Crystal	Symmetry	Functional	Volume-specific absorption cross-section σ_abs/V of a small sphere in H₂O (400–700 nm) [μm²/μm³]	Volume-specific absorption cross-section σ_abs/V of a small sphere in H₂O (700–1350 nm) [μm²/μm³]
Mg5Pt6Sb	Immm	DFT (r2SCAN)	18	4.7